Computed values

Formula & Theory & Remark & Computed E$_{gap}$ [eV] & expt. \\
\hline
monoclinic wolframite-type CuWO$_4$ & HSE06 & not the ground state & 3.07 & CuWO4 (phase not stated): band gap 2.3 eV (approximate, n-type) \\